First-principles data

Calculations on La3Mg3Ir2Au (P-62m) with DFT-r2SCAN yield a reflectivity (450 nm) of 54 %, a reflectivity (550 nm) of 55 %, a reflectivity (633 nm) of 58 % and a reflectivity (650 nm) of 59 %. Calculations on Ba2Sr2Ga3 (C2/m) with DFT-r2SCAN yield a reflectivity (450 nm) of 49 %, a reflectivity (550 nm) of 53 %, a reflectivity (633 nm) of 56 % and a reflectivity (650 nm) of 57 %. With DFT-r2SCAN, we obtain for Tc3Ru (P63/mmc) a reflectivity (450 nm) of 68 %, a reflectivity (550 nm) of 61 %, a reflectivity (633 nm) of 62 % and a reflectivity (650 nm) of 62 %. Calculations on Zr8C2O (C2/m) with DFT-r2SCAN yield a reflectivity (450 nm) of 48 %, a reflectivity (550 nm) of 50 %, a reflectivity (633 nm) of 49 % and a reflectivity (650 nm) of 50 %. Calculations on Ta7W (R-3m) with DFT-r2SCAN yield a reflectivity (450 nm) of 45 %, a reflectivity (550 nm) of 41 %, a reflectivity (633 nm) of 45 % and a reflectivity (650 nm) of 49 %. Calculations on Cu5InSi (P4/mmm) with DFT-r2SCAN yield a reflectivity (450 nm) of 53 %, a reflectivity (550 nm) of 53 %, a reflectivity (633 nm) of 74 % and a reflectivity (650 nm) of 75 %. Calculations on La6In2CO (Fm-3m) with DFT-r2SCAN yield a reflectivity (450 nm) of 48 %, a reflectivity (550 nm) of 48 %, a reflectivity (633 nm) of 57 % and a reflectivity (650 nm) of 57 %. Calculations on HfPd2Zn (I4/mmm) with DFT-r2SCAN yield a reflectivity (450 nm) of 48 %, a reflectivity (550 nm) of 50 %, a reflectivity (633 nm) of 52 % and a reflectivity (650 nm) of 52 %. With DFT-r2SCAN, we obtain for Mg7Pt2Au2 (Imm2) a reflectivity (450 nm) of 66 %, a reflectivity (550 nm) of 66 %, a reflectivity (633 nm) of 73 % and a reflectivity (650 nm) of 74 %. With DFT-r2SCAN, we obtain for Ba2Pt4GeAs3 (P-4m2) a reflectivity (450 nm) of 36 %, a reflectivity (550 nm) of 46 %, a reflectivity (633 nm) of 51 % and a reflectivity (650 nm) of 51 %. Calculations on Sc2Pd4Zn3 (C2/m) with DFT-r2SCAN yield a reflectivity (450 nm) of 46 %, a reflectivity (550 nm) of 50 %, a reflectivity (633 nm) of 60 % and a reflectivity (650 nm) of 62 %. Calculations on Nb6PtSn (Pm-3) with DFT-r2SCAN yield a reflectivity (450 nm) of 61 %, a reflectivity (550 nm) of 64 %, a reflectivity (633 nm) of 66 % and a reflectivity (650 nm) of 66 %. With DFT-r2SCAN, we obtain for Fe3Co2Ni3 (Immm) a reflectivity (450 nm) of 58 %, a reflectivity (550 nm) of 62 %, a reflectivity (633 nm) of 63 % and a reflectivity (650 nm) of 63 %. With DFT-r2SCAN, we obtain for CaPtSb (P-6m2) a reflectivity (450 nm) of 38 %, a reflectivity (550 nm) of 39 %, a reflectivity (633 nm) of 36 % and a reflectivity (650 nm) of 35 %. With DFT-r2SCAN, we obtain for Ag2ZrAl (Fm-3m) a reflectivity (450 nm) of 43 %, a reflectivity (550 nm) of 40 %, a reflectivity (633 nm) of 48 % and a reflectivity (650 nm) of 49 %. With DFT-r2SCAN, we obtain for Mg2HfRh4Sn (P4/mmm) a reflectivity (450 nm) of 48 %, a reflectivity (550 nm) of 52 %, a reflectivity (633 nm) of 52 % and a reflectivity (650 nm) of 52 %.